DFT results

K2NaNpF6 [P2_1/c] by HSE06 -> calculated least direct gap 2.87 eV